DFT results

According to r²SCAN+rVV10, tetragonal Ca3BN3(100) with an orthorhombic YSi(010) overlayer (remark: this method failed a lab check: work of separation) has an interfacial work of separation of 1.20 J/m².

According to r²SCAN+rVV10, rhombohedral Sb2TeSe2(0001) with a D0a Cu3Al(021) overlayer (remark: this method failed a lab check: work of separation) has an interfacial work of separation of 0.74 J/m².

At the r²SCAN+rVV10 level, Ti(0001) on Pd2Si(11−21) (remark: this method failed its lab check) shows an interfacial work of separation of 4.29 J/m², a work of adhesion (limited to the metal's work of cohesion) of 4.29 J/m² and a Young's contact angle of 39 deg.

At the r²SCAN+rVV10 level, A-Nd2O3(0001) with a monoclinic Nb2Se(100) overlayer (remark: this method failed a lab check: work of separation) shows an interfacial work of separation of 1.22 J/m².

According to r²SCAN+rVV10, Pm-3m PrHg(110) on Cmcm Pd3S(001) has an interfacial work of separation of 3.01 J/m² and a shortest distance across the interface of 2.67 Å.

According to r²SCAN+rVV10, hexagonal Mg(0001) with a tetragonal MoSi2(001) overlayer, lattice match 3 has an interfacial work of separation of 2.09 J/m², a shortest distance across the interface of 2.57 Å and a Φ(MoSi2) − Φ(Mg) of 0.778 eV.

According to r²SCAN+rVV10, brownmillerite Ca2Al2O5(010) with a t-HfO2(100) overlayer has an interfacial work of separation of 2.09 J/m², a shortest distance across the interface of 1.80 Å and a potential step due to the interface dipole of -0.15 eV.

At the r²SCAN+rVV10 level, cubic Laves phase MgCu2(111) with a tetragonal Sn(100) overlayer, lattice match 4 shows an interfacial work of separation of 1.95 J/m², a shortest distance across the interface of 2.56 Å and a Φ(Sn) − Φ(MgCu2) of -0.411 eV.

According to r²SCAN+rVV10, cubic GaSb(110) with a B2 ThTe(110) overlayer (remark: this method failed a lab check: work of separation) has an interfacial work of separation of 1.24 J/m².

According to r²SCAN+rVV10, monoclinic La2Si2O7(011) with a hexagonal Mg(0001) overlayer (remark: this method failed a lab check: work of separation) has an interfacial work of separation of 0.665 J/m².

According to r²SCAN+rVV10, Pm-3m FeNi3(111) on Fm-3m Cu(111) has an interfacial work of separation of 4.20 J/m², a shortest distance across the interface of 2.50 Å and a Φ(FeNi3) − Φ(Cu) of 0.15 eV.

At the r²SCAN+rVV10 level, cubic CdS(110) with a pyrochlore Gd2Sn2O7(110) overlayer shows an interfacial work of separation of 0.56 J/m², a shortest distance across the interface of 2.18 Å and a potential step due to the interface dipole of -0.45 eV.

According to r²SCAN+rVV10, orthorhombic AlTaO4(010) with a trigonal PtSe2(0001) overlayer (remark: this method failed a lab check: work of separation) has an interfacial work of separation of 0.499 J/m².

According to r²SCAN+rVV10, rhombohedral InGaZnO4(11-20) with a rhombohedral InBO3(10-11) overlayer has an interfacial work of separation of 1.10 J/m², a shortest distance across the interface of 1.98 Å and a potential step due to the interface dipole of 0.53 eV.

According to r²SCAN+rVV10, R-3m Bi2Te2S(0001) on Fm-3m Li2O(111) has an interfacial work of separation of 0.284 J/m², a shortest distance across the interface of 2.87 Å and a potential step due to the interface dipole of 0.533 eV.

At the r²SCAN+rVV10 level, hexagonal InGaO3(0001) with a cubic K2SiF6(111) overlayer shows an interfacial work of separation of 0.171 J/m², a shortest distance across the interface of 2.74 Å and a potential step due to the interface dipole of -0.345 eV.

According to r²SCAN+rVV10, cubic CdTe(110) with an orthorhombic BiInO3(100) overlayer has an interfacial work of separation of 0.46 J/m², a shortest distance across the interface of 2.21 Å and a potential step due to the interface dipole of -0.36 eV.

At the r²SCAN+rVV10 level, orthorhombic Sb2Se3(101) with a TiSi2(021) [Cmcm] overlayer (remark: this method failed a lab check: work of separation) shows an interfacial work of separation of 1.01 J/m².

According to r²SCAN+rVV10, antiferroelectric PbZrO3(001) with a tetragonal PbF4(001) overlayer has an interfacial work of separation of 1.19 J/m² and a shortest distance across the interface of 2.08 Å.

According to r²SCAN+rVV10, Sn(100) on BaWO4(101) (remark: this method failed a lab check: a work of adhesion's change between two substrates) has an interfacial work of separation of 0.41 J/m², a work of adhesion (limited to the metal's work of cohesion) of 0.41 J/m² and a Young's contact angle of 108 deg.

At the r²SCAN+rVV10 level, α-CaF2(110) with a cubic FeCo(110) overlayer (remark: this method failed a lab check: work of separation) shows an interfacial work of separation of 0.88 J/m².

At the r²SCAN+rVV10 level, Fm-3m La(111) on Fd-3m LaMg2(111) shows an interfacial work of separation of 1.89 J/m², a shortest distance across the interface of 3.46 Å and a Φ(La) − Φ(LaMg2) of -0.505 eV.

According to r²SCAN+rVV10, orthorhombic NiSi(001) with a tetragonal TiSb2(101) overlayer has an interfacial work of separation of 2.04 J/m², a shortest distance across the interface of 2.47 Å and a Φ(TiSb2) − Φ(NiSi) of -0.200 eV.

At the r²SCAN+rVV10 level, face-centered cubic Pb(110) with an orthorhombic Cu2SnTe3(010) overlayer shows an interfacial work of separation of 0.45 J/m², a shortest distance across the interface of 2.78 Å and a Φ(Cu2SnTe3) − Φ(Pb) of 0.67 eV.

At the r²SCAN+rVV10 level, body-centered cubic W(110) with a rhombohedral HgIn(11-20) overlayer shows an interfacial work of separation of 2.74 J/m², a shortest distance across the interface of 2.86 Å and a Φ(HgIn) − Φ(W) of -0.831 eV.

According to r²SCAN+rVV10, InSe(0001) [P-6m2] with a rhombohedral CdCl2(0001) overlayer has an interfacial work of separation of 0.228 J/m², a shortest distance across the interface of 3.81 Å and a potential step due to the interface dipole of 0.00543 eV.

According to r²SCAN+rVV10, hexagonal MoSe2(0001) with a tetragonal BiOI(001) overlayer has an interfacial work of separation of 0.26 J/m², a shortest distance across the interface of 3.83 Å and a potential step due to the interface dipole of -0.03 eV.

According to r²SCAN+rVV10, P63/mmc C(0001) on C2/c Y2SiO5(20-1) (remark: this method failed a lab check: work of separation) has an interfacial work of separation of 0.34 J/m².

At the r²SCAN+rVV10 level, Fd-3m LaRu2(111) on P-4m2 HgCdTe2(001) [zincblende (100)] (remark: this method failed a lab check: work of separation) shows an interfacial work of separation of 1.88 J/m².

At the r²SCAN+rVV10 level, Pt(111) on WSi-ended W5Si3(110) (remark: this method failed its lab check) shows an interfacial work of separation of 5.14 J/m², a work of adhesion (limited to the metal's work of cohesion) of 4.20 J/m² and a Young's contact angle of 0 deg.

According to r²SCAN+rVV10, I-42d SiO2(110) on F-43m ZnS(110) has an interfacial work of separation of 0.768 J/m², a shortest distance across the interface of 1.88 Å and a potential step due to the interface dipole of 0.0448 eV.

According to r²SCAN+rVV10, hexagonal WSe2(0001) with a rhombohedral GeTe(11-20) overlayer has an interfacial work of separation of 0.286 J/m², a shortest distance across the interface of 3.58 Å and a potential step due to the interface dipole of 0.0223 eV.